First-principles data

According to DFT-r2SCAN, cubic intermetallic CrRhAl2 (Fm-3m, No. 225) has an ε2^inter(0.5 eV) of 16, an ε2^inter(0.75 eV) of 15, an ε2^inter(1 eV) of 17, an ε2^inter(1.25 eV) of 15, an ε2^inter(1.5 eV) of 14 and an ε2^inter(2 eV) of 12. According to DFT-r2SCAN, tetragonal Li2BaGeS4 (I-42m, No. 121) has an effective hole mass parallel to the ab plane of 0.98 m₀ and a hole effective mass along [001] of 1.4 m₀. At the DFT-PBEsol level, VB2 (R-3m) (+1.6% uniaxial strain along [0001]) shows a density of states within about 0.2 eV of the Fermi energy of 0.198 states/eV per atom, a strain-induced change in total energy of 3.799 meV per atom and a uniaxial stress σ (positive in tension) of 8.856 GPa. At the DFT-r2SCAN level, YZn12 on GaN(10-10) shows a specific interface energy γi of 1.30 J m-2. At the r2SCAN+U level, monoclinic zinc chromium oxide Zn2Cr2O7 (C2/c, No. 15) shows a Drude plasma frequency of 0.36 eV, a Fermi velocity vF (rms) of 1.38 ×10⁵ m/s, a product of resistivity and mean free path of 562 ×10⁻¹⁶ Ω m², a lowest Drude plasma frequency of 0.24 eV, a maximum plasma frequency of 0.51 eV and a ρλ product along the best axis of 284 ×10⁻¹⁶ Ω m². At the DD-RSH-CAM level, a Mg_Al center in triclinic gallium aluminum oxide Ga3AlO6 (P-1, No. 2) (remark: further charges may be stable) shows an E(−/0) - E_VBM of 1.98 eV and an E_CBM - E(−/0) of 4.31 eV. At the DFT-HSE06 level, tetragonal Cs2CrClBr5 (I4mm, No. 107) (-2.4% biaxial strain in the (001) plane) shows a calculated energy gap of 0.0 eV. At the DFT-r2SCAN level, Ni6AlGe (P4/mmm) shows a ħω_p (intraband, unscreened) of 2.95 eV, a lowest plasmon energy of 19.16 eV, a negative of the ratio of the real to the imaginary part of the permittivity at 633 nm of 0.49, a total solar absorptance of an opaque surface of 33 %, a visible light transmittance of a 10 nm film of 19 % and a bandwidth of hyperbolic dispersion of 0.00 eV. According to DFT-r2SCAN, trigonal lithium calcium platinum silicide LiCaPt2Si2 (P-3m1, No. 164) has an EFG asymmetry parameter η at the Si site of 0.00. At the optB86b-vdW level, rock-salt TaC shows an elastic modulus C33 of 756 GPa, an elastic modulus C44 of 178 GPa and an elastic modulus C66 of 178 GPa. When TaC (Fm-3m) is measured, the C44 is 153 GPa (B1, single crystal, ultrasonics). According to DFT-HSE06, a N_Te center in tetragonal magnesium mercury cadmium telluride MgHg2CdTe4 (I-42m, No. 121) has an E(−/+) - E_VBM of 0.23 eV and an E_CBM - E(−/+) of 0.89 eV. According to DFT-r2SCAN, MnNi3Al4 (P4/mmm) has a 11 component of the elastic stiffness tensor in Voigt notation of 199 GPa, a 12 component of the elastic stiffness tensor in Voigt notation of 101 GPa, a 13 component of the elastic stiffness tensor in Voigt notation of 115 GPa, a 33 component of the elastic stiffness tensor in Voigt notation of 177 GPa, a 44 component of the elastic stiffness tensor in Voigt notation of 132 GPa and a 66 component of the elastic stiffness tensor in Voigt notation of 122 GPa. According to DFT-r2SCAN, PtCrPaO6 (P-31c) has an effective mass of electrons in the (001) plane of 2.6 m₀ and an effective electron mass in the c direction of 1.7 m₀. At the DD-RSH-CAM level, orthorhombic magnesium scandium aluminum oxide MgScAlO4 (Imma, No. 74) shows a calculated largest spacing between adjacent energy levels near the Fermi level of 7.441 eV and a calculated highest occupied to lowest unoccupied eigenvalue gap of 7.441 eV. At the r2SCAN+rVV10 level, monoclinic AuGeTe (P21/c, No. 14) shows a mean atoms-in-molecules (AIM) basin volume for Au of 24.3 Å3, a mean atoms-in-molecules (AIM) basin volume for Ge of 19.7 Å3 and a mean atoms-in-molecules (AIM) basin volume for Te of 30.4 Å3. According to DFT-r2SCAN, BaCa (Pmma) has a magnetic moment of 0.0 Bohr magnetons per atom. According to DFT-HSE06, Sc5RhPt4 (P4/mmm) has a calculated energy gap of 0.0 eV. According to DFT-r2SCAN, monoclinic Sn3(P2O7)2 (P21/c, No. 14) has a √⟨u²⟩ per Cartesian component for Sn at 0 K of 0.040 angstrom, a √⟨u²⟩ per Cartesian component for P at 0 K of 0.043 angstrom and a √⟨u²⟩ per Cartesian component for O at 0 K of 0.061 angstrom. At the HSE06 with r2SCAN's spin-orbit shift level, WSeS on Mo0.75W0.25Se2 shows a calculated bandgap of the bottom layer of 1.78 eV and a calculated bandgap of the top layer of 1.90 eV. At the DFT-r2SCAN level, LaPd2PtSi (P4mm) shows an EFG asymmetry parameter η at the La site of 0.00 and an electric field gradient Vzz at Pd of 2.66 ×10²¹ V/m². According to PBEsol + SOC, A15 Mo3Pt (Pm-3n) has an electron–phonon mass-enhancement parameter λ of 1.04, a relative contribution of the three lowest phonon branches to λ of 39 %, a critical temperature for superconductivity of 9.0 K, a Tc^aniso of 10 K, a McMillan Tc of 9.2 K and a Tc (Allen-Dynes) of 9.8 K. Experimentally, it has a superconducting temperature of 4.56 K (A15). According to r2SCAN+rVV10, Ru3AlSb4 (Pm) has a magnetic moment of 0.0 Bohr magnetons per atom. According to DFT-r2SCAN, ScNi2 on Ga2AsP(001) has a specific interface energy γi of -0.19 J m-2. At the DFT-r2SCAN level, trigonal lanthanum magnesium palladium phosphide LaMgPd2P2 (P-3m1, No. 164) shows a mean atoms-in-molecules (AIM) basin volume for La of 20.8 Å3, a mean atoms-in-molecules (AIM) basin volume for Mg of 5.8 Å3, a mean atoms-in-molecules (AIM) basin volume for Pd of 20.8 Å3 and a mean atoms-in-molecules (AIM) basin volume for P of 21.2 Å3. At the DFT-PBEsol level, a (10-10)-oriented hexagonal intermetallic Be2Ru surface (P63/mmc, No. 194) (11.2 Å film) shows a specific surface energy of 3.2 J m-2. According to r2SCAN with HSE06 band edges, Si on As's site in NbO(AsO4) (P4/n) has a zero-phonon line energy E_ZPL for capture of an electron by the defect with charge 0 of 3.80 eV, a lattice relaxation energy for electron capture by the 0 charge state of 1.30 eV, a mean energy of the phonons coupled to electron capture by a center of charge 0 of 66 meV, a lower bound on the HR factor for electron capture at charge 0 of 19.8, a classical barrier for electron capture by multiphonon emission at a center of charge 0 of 1.19 eV and an emission peak energy for radiative electron capture in charge state 0 of 2.50 eV. According to DFT-r2SCAN, orthorhombic manganese titanium sulfide Mn2TiS4 (Imma, No. 74) has a Mn phonon band center of 157 1/cm, a Ti phonon band center of 173 1/cm and a S phonon band center of 233 1/cm. According to mBEEF, orthorhombic intermetallic MnPt7 (Cmmm, No. 65) (-1.5% biaxial strain in the (001) plane) has a magnetic moment of 0.6 Bohr magnetons per atom. According to r2SCAN+rVV10, orthorhombic BeHI (Cmc21, No. 36) has an electron m* (∥ a) of 0.20 m₀, an effective electron mass in the c direction of 2.4 m₀ and an effective mass of electrons along the crystallographic b axis of 3.2 m₀. According to DFT-r2SCAN, hexagonal silver nickel selenide AgNiSe2 (P63/mmc, No. 194) has a maximum integrated spin magnetization within an atomic sphere of 0.80 Bohr magnetons, a mean spin splitting ⟨ΔEs⟩ of the filled bands (topmost 1 eV) of 0.005 eV, a mean spin splitting ⟨ΔEs⟩ of the empty bands (lowest 1 eV) of 0.007 eV, a maximum current spin polarization of 0.0 % and an energy of the lowest competing magnetic order relative to the lowest altermagnetic order of -1.5 meV per magnetic atom. According to rMS-RPBEl, Zr2Fe8SiGe3 (Amm2) has a magnetic moment of 0.6 Bohr magnetons per atom. According to DFT-r2SCAN, tetragonal intermetallic Ta6MnRu (I4/mmm, No. 139) has a DOS at the Fermi level of 0.49 per eV per atom.